1. K₃Se₂S in #189: DFT (r2SCAN) total magnetic moment 0.00 μB/formula unit
2. AgNiNpO₆ in #163: r²SCAN+U total magnetic moment 0.12 μB/formula unit